DFT results

We ran DFT (r2SCAN) on tetragonal AlRu5Nb2Si2 [P4/mbm, #127] and found that its principal EFG component Vzz at the Nb site is 7.90 ×10²¹ V/m², its EFG asymmetry parameter η at the Nb site is 0.39, its magnitude of e²qQ/h at the Nb site is 61.2 MHz, its highest zero-field quadrupole resonance frequency of the Nb nuclei is 10.1 MHz, its principal EFG component Vzz at the Al site is 0.60 ×10²¹ V/m² and its EFG asymmetry parameter η at the Al site is 0.00.
We ran r²SCAN+rVV10 on monoclinic Cd2Ba5As4O2 [C2/m, #12] and found that its principal EFG component Vzz at the Cd site is 2.21 ×10²¹ V/m², its EFG asymmetry parameter η at the Cd site is 0.95, its principal EFG component Vzz at the O site is 1.17 ×10²¹ V/m², its EFG asymmetry parameter η at the O site is 0.40, its magnitude of e²qQ/h at the O site is 0.726 MHz and its highest zero-field quadrupole resonance frequency of the O nuclei is 0.212 MHz.
We ran r²SCAN+rVV10 on monoclinic C6H14CuN2O6 [P2_1, #4] and found that its principal EFG component Vzz at the Cu site is -8.86 ×10²¹ V/m², its EFG asymmetry parameter η at the Cu site is 0.15, its magnitude of e²qQ/h at the Cu site is 47.1 MHz and its highest zero-field quadrupole resonance frequency of the Cu nuclei is 23.7 MHz.
We ran DFT (r2SCAN) on orthorhombic SnSr2Se3F2 [Pnma, #62] and found that its principal EFG component Vzz at the F site is -0.84 ×10²¹ V/m² and its EFG asymmetry parameter η at the F site is 0.06.
When monoclinic RhPd2Se6 [C2/m, #12] is calculated with r²SCAN+rVV10, the principal EFG component Vzz at the Rh site is 5.13 ×10²¹ V/m² and the EFG asymmetry parameter η at the Rh site is 0.24.
When monoclinic ordered AgGa0.25Al0.75 [C2/m, #12] is calculated with DFT (r2SCAN), the principal EFG component Vzz at the Ga site is -3.46 ×10²¹ V/m², the EFG asymmetry parameter η at the Ga site is 0.86, the magnitude of e²qQ/h at the Ga site is 14.3 MHz and the highest zero-field quadrupole resonance frequency of the Ga nuclei is 7.99 MHz.
When orthorhombic FeTb3B7 [Cmcm, #63] is calculated with DFT (r2SCAN), the principal EFG component Vzz at the Fe site is 2.37 ×10²¹ V/m² and the EFG asymmetry parameter η at the Fe site is 0.96.
We ran DFT (r2SCAN) on Ca2Pd6ZnB [R-3m] and found that its principal EFG component Vzz at the B site is -0.34 ×10²¹ V/m², its EFG asymmetry parameter η at the B site is 0.00, its magnitude of e²qQ/h at the B site is 0.333 MHz and its highest zero-field quadrupole resonance frequency of the B nuclei is 0.166 MHz.
We ran DFT (r2SCAN) on hexagonal In2Pt3Ca [P6/mmm, #191] and found that its principal EFG component Vzz at the Ca site is 0.57 ×10²¹ V/m², its EFG asymmetry parameter η at the Ca site is 0.00, its magnitude of e²qQ/h at the Ca site is 0.566 MHz, its highest zero-field quadrupole resonance frequency of the Ca nuclei is 0.121 MHz, its principal EFG component Vzz at the In site is -14.2 ×10²¹ V/m² and its EFG asymmetry parameter η at the In site is 0.00.
We ran DFT (r2SCAN) on Ni2PtSi2 [P4/mbm] and found that its principal EFG component Vzz at the Ni site is -1.51 ×10²¹ V/m², its EFG asymmetry parameter η at the Ni site is 0.91, its magnitude of e²qQ/h at the Ni site is 5.91 MHz, its highest zero-field quadrupole resonance frequency of the Ni nuclei is 3.34 MHz, its principal EFG component Vzz at the Si site is -1.80 ×10²¹ V/m² and its EFG asymmetry parameter η at the Si site is 1.
When trigonal GaZn7Ag3 [P3m1, #156] is calculated with DFT (r2SCAN), the principal EFG component Vzz at the Ag site is 5.82 ×10²¹ V/m², the EFG asymmetry parameter η at the Ag site is 0.68, the principal EFG component Vzz at the Ga site is -3.44 ×10²¹ V/m², the EFG asymmetry parameter η at the Ga site is 0.00, the magnitude of e²qQ/h at the Ga site is 14.2 MHz and the highest zero-field quadrupole resonance frequency of the Ga nuclei is 7.11 MHz.
We ran r²SCAN+rVV10 on C12H12FeO6 [P21/c] and found that its principal EFG component Vzz at the Fe site is 14.8 ×10²¹ V/m² and its EFG asymmetry parameter η at the Fe site is 0.21.
We ran DFT (r2SCAN) on monoclinic ReK2RbCs2O6 [C2/m, #12] and found that its principal EFG component Vzz at the Cs site is -17.4 ×10²¹ V/m², its EFG asymmetry parameter η at the Cs site is 0.48, its magnitude of e²qQ/h at the Cs site is 1.44 MHz, its highest zero-field quadrupole resonance frequency of the Cs nuclei is 0.302 MHz, its principal EFG component Vzz at the Rb site is -16.7 ×10²¹ V/m² and its EFG asymmetry parameter η at the Rb site is 0.41.
We ran DFT (r2SCAN) on rhombohedral CuPd2Si4 [R-3m, #166] and found that its principal EFG component Vzz at the Pd site is -3.43 ×10²¹ V/m², its EFG asymmetry parameter η at the Pd site is 0.00, its magnitude of e²qQ/h at the Pd site is 54.7 MHz, its highest zero-field quadrupole resonance frequency of the Pd nuclei is 16.4 MHz, its principal EFG component Vzz at the Cu site is -3.23 ×10²¹ V/m² and its EFG asymmetry parameter η at the Cu site is 0.00.
We ran r²SCAN+rVV10 on rhombohedral Ba8Sb3AsBr4 [R-3m, #166] and found that its principal EFG component Vzz at the Sb site is 5.34 ×10²¹ V/m², its EFG asymmetry parameter η at the Sb site is 0.24, its magnitude of e²qQ/h at the Sb site is 70.1 MHz, its highest zero-field quadrupole resonance frequency of the Sb nuclei is 20.8 MHz, its principal EFG component Vzz at the As site is 3.66 ×10²¹ V/m² and its EFG asymmetry parameter η at the As site is 0.00.
When tetragonal Rh2MoMg [P4/mmm, #123] is calculated with DFT (r2SCAN), the principal EFG component Vzz at the Mg site is -0.01 ×10²¹ V/m², the principal EFG component Vzz at the Mo site is 0.99 ×10²¹ V/m², the EFG asymmetry parameter η at the Mo site is 0.00, the magnitude of e²qQ/h at the Mo site is 0.526 MHz, the highest zero-field quadrupole resonance frequency of the Mo nuclei is 0.158 MHz and the principal EFG component Vzz at the Rh site is 5.35 ×10²¹ V/m².
We ran r²SCAN+rVV10 on tetragonal SrTe3 [P4/mmm, #123] and found that its principal EFG component Vzz at the Sr site is 1.27 ×10²¹ V/m², its EFG asymmetry parameter η at the Sr site is 0.00, its magnitude of e²qQ/h at the Sr site is 9.38 MHz and its highest zero-field quadrupole resonance frequency of the Sr nuclei is 1.56 MHz.
We ran DFT (r2SCAN) on tetragonal Fe5V2SiB2 [P4/mbm, #127] and found that its principal EFG component Vzz at the B site is -0.11 ×10²¹ V/m², its EFG asymmetry parameter η at the B site is 0.95, its magnitude of e²qQ/h at the B site is 0.111 MHz and its highest zero-field quadrupole resonance frequency of the B nuclei is 0.064 MHz.
We ran r²SCAN+rVV10 on orthorhombic PtK2TeSe [Imm2, #44] and found that its principal EFG component Vzz at the K site is 1.05 ×10²¹ V/m², its EFG asymmetry parameter η at the K site is 0.83, its magnitude of e²qQ/h at the K site is 1.53 MHz, its highest zero-field quadrupole resonance frequency of the K nuclei is 0.849 MHz, its principal EFG component Vzz at the Te site is -35.0 ×10²¹ V/m² and its EFG asymmetry parameter η at the Te site is 0.36.
When monoclinic Bi2SnPd8 [C2/m, #12] is calculated with DFT (r2SCAN), the principal EFG component Vzz at the Sn site is -7.12 ×10²¹ V/m², the EFG asymmetry parameter η at the Sn site is 0.04, the principal EFG component Vzz at the Bi site is -17.9 ×10²¹ V/m², the EFG asymmetry parameter η at the Bi site is 0.23, the magnitude of e²qQ/h at the Bi site is 182 MHz and the highest zero-field quadrupole resonance frequency of the Bi nuclei is 30.2 MHz.
We ran DFT (r2SCAN) on Fe2As3 [R-3c] and found that its principal EFG component Vzz at the Fe site is 1.35 ×10²¹ V/m², its EFG asymmetry parameter η at the Fe site is 0.00, its principal EFG component Vzz at the As site is 16.4 ×10²¹ V/m², its EFG asymmetry parameter η at the As site is 0.41, its magnitude of e²qQ/h at the As site is 123 MHz and its highest zero-field quadrupole resonance frequency of the As nuclei is 63.2 MHz.
We ran r²SCAN+U+rVV10 on orthorhombic NiNa2Br4 [Cmmm, #65] and found that its principal EFG component Vzz at the Na site is -0.41 ×10²¹ V/m², its EFG asymmetry parameter η at the Na site is 0.24, its magnitude of e²qQ/h at the Na site is 1.04 MHz, its highest zero-field quadrupole resonance frequency of the Na nuclei is 0.523 MHz, its principal EFG component Vzz at the Ni site is -1.01 ×10²¹ V/m² and its EFG asymmetry parameter η at the Ni site is 0.00.
When monoclinic Sn4Ag2La3 [C2/m, #12] is calculated with DFT (r2SCAN), the principal EFG component Vzz at the Ag site is 3.14 ×10²¹ V/m² and the EFG asymmetry parameter η at the Ag site is 0.09.
We ran r²SCAN+rVV10 on monoclinic TaTeBr9 [P2_1/m, #11] and found that its principal EFG component Vzz at the Ta site is 2.96 ×10²¹ V/m², its EFG asymmetry parameter η at the Ta site is 0.18, its magnitude of e²qQ/h at the Ta site is 227 MHz, its highest zero-field quadrupole resonance frequency of the Ta nuclei is 48.5 MHz, its principal EFG component Vzz at the Te site is -11.7 ×10²¹ V/m² and its EFG asymmetry parameter η at the Te site is 0.00.